Computed values

r²SCAN+U predicts that Mg2Ni3CoO6 [C2/m] has a conventional cell volume (Z = 2) of 222.7 Å³. rVV10 gives W3MoSe8 [P-6m2] a conventional cell volume of 256.4 Å³ and a number of formula units Z of 1. PBE predicts that ordered Sn0.875Ge0.125 [P-43m] has a conventional cell volume of 280.5 Å³ and a number of atoms in the cell of 8. r2SCAN predicts that Ba2EuNbO6 [C2/m] has a conventional cell volume (20 atoms) of 309.2 Å³.